| Compound | Space group | Functional | Formation energy [eV/atom] |
|---|---|---|---|
| Ca2HfTe4 | Cmmm | r²SCAN | -1.48 |
| AsPSe3 | P3 | r²SCAN | -0.04 |